First-principles data

* SrBi2Te4 [R-3m]: HSE06+D3 cell volume V (hexagonal axes, 21 atoms) 698.7 Å³, volume per atom 33.27 Å³